Calculated properties

At the PBEsol level, Al2PAs (P3m1) shows a cell volume V (4 atoms) of 86.59 Å³ and a volume per atom of 21.65 Å³.